{"compound": "Cu2Pt3", "space_group": "P-3m1", "method": "GGA-PBEsol", "volume of the conventional unit cell (5 atoms) [Å³]": 73.74}
{"compound": "tetragonal BeCd4S5", "space_group": "I-4m2, No. 119", "method": "PET-OMAD-S (machine-learned potential)", "unit-cell volume (Z = 2) [Å³]": 446.0}
{"compound": "trigonal YAlInN3", "space_group": "P3m1, No. 156", "method": "GGA-PBEsol", "cell volume V [Å³]": 70.42, "number of atoms in the cell": 6}
{"compound": "triclinic SeTe2", "space_group": "P1, No. 1", "method": "SCAN+rVV10", "cell volume (Z = 2) [Å³]": 184.5}
{"compound": "CaAlInO4", "space_group": "P21/m", "method": "GGA-PBEsol", "unit cell volume [Å³]": 169.2, "number of atoms in the cell": 14, "volume per atom [Å³]": 12.09}
{"compound": "tetragonal KMgAs", "space_group": "P4/nmm, No. 129", "method": "r²SCAN", "unit cell volume [Å³]": 160.3, "number of atoms in the cell": 6}
{"compound": "triclinic Mg3ZnSi4P8", "space_group": "P1, No. 1", "method": "MACE-MPA-0+D3(BJ) (machine-learned potential)", "volume of the conventional unit cell (16 atoms) [Å³]": 322.3, "volume per atom [Å³]": 20.14}
{"compound": "monoclinic Ba2La2Te3S", "space_group": "Cm, No. 8", "method": "PET-OMAD-S (machine-learned potential)", "conventional cell volume [Å³]": 544.6, "number of formula units Z": 2}
{"compound": "rhombohedral ordered SrTe0.25Se0.75", "space_group": "R-3m, No. 166", "method": "r²SCAN+D3(BJ)", "volume of the unit cell (hexagonal axes, 24 atoms) [Å³]": 765.3, "volume per atom [Å³]": 31.89}
{"compound": "orthorhombic BiNbO4", "space_group": "Cmc2_1, No. 36", "method": "r²SCAN", "volume of the unit cell (24 atoms) [Å³]": 333.8}
{"compound": "hexagonal ZrNbAl", "space_group": "P6_3/mmc, No. 194", "method": "SCAN", "volume of the unit cell [Å³]": 111.9, "number of atoms in the cell": 6, "volume per atom [Å³]": 18.66}
{"compound": "Rb3CoH6", "space_group": "Fm-3m", "method": "LDA", "cell volume (Z = 4) [Å³]": 565.9}
{"compound": "tetragonal Cd2OSe", "space_group": "I-42d, No. 122", "method": "GGA-PBEsol", "unit cell volume (Z = 4) [Å³]": 341.7}
{"compound": "NbZrSn2O8", "space_group": "P-4m2", "method": "MACE-MPA-0 (machine-learned potential)", "volume of the unit cell [Å³]": 143.4, "number of atoms in the cell": 12, "volume per atom [Å³]": 11.95}
{"compound": "1T-MnTe2", "space_group": "P-3m1, No. 164", "method": "rev-vdW-DF2", "unit cell volume [Å³]": 75.29, "number of formula units Z": 1}
{"compound": "orthorhombic Ca12Zn5In", "space_group": "Immm, No. 71", "method": "r²SCAN", "cell volume V [Å³]": 1117, "number of formula units Z": 2}
{"compound": "cubic Ni3Ga", "space_group": "Fm-3m, No. 225", "method": "GGA-PBEsol", "cell volume [Å³]": 176.1, "number of formula units Z": 4}
{"compound": "rhombohedral Ta4V2Re4O29", "space_group": "R32, No. 155", "method": "r²SCAN+rVV10", "unit cell volume (hexagonal axes) [Å³]": 1537, "number of formula units Z": 3}
{"compound": "hexagonal ordered K0.5Na0.5", "space_group": "P6_3/mmc, No. 194", "method": "r²SCAN", "volume of the unit cell (12 atoms) [Å³]": 670.6, "volume per atom [Å³]": 55.88}
{"compound": "rhombohedral Sr3P", "space_group": "R-3m, No. 166", "method": "r²SCAN+rVV10", "cell volume (hexagonal axes) [Å³]": 549.8, "number of atoms in the cell": 12, "volume per atom [Å³]": 45.82}
{"compound": "orthorhombic YTi2Sn", "space_group": "Cmcm, No. 63", "method": "r²SCAN", "unit cell volume [Å³]": 359.4, "number of atoms in the cell": 16}
{"compound": "V2Sn", "space_group": "I4/mmm", "method": "GGA-PBEsol", "volume of the conventional unit cell [Å³]": 92.25, "number of atoms in the cell": 6, "volume per atom [Å³]": 15.38}
{"compound": "monoclinic Ag3Cd2HgP3S12", "space_group": "C2, No. 5", "method": "r²SCAN", "cell volume [Å³]": 1027, "number of atoms in the cell": 42}
{"compound": "rock-salt AlAs", "space_group": "Fm-3m", "method": "GGA-PBE", "cell volume V [Å³]": 149.3, "number of atoms in the cell": 8, "volume per atom [Å³]": 18.67}